Computed values

IrRuY₂ (P4/mmm) by DFT-r2SCAN → formation energy from the elements -0.61 eV atom⁻¹
BaC₃Mg₂Y₂ (R3̄m) by DFT-r2SCAN → formation energy from the elements 0.15 eV atom⁻¹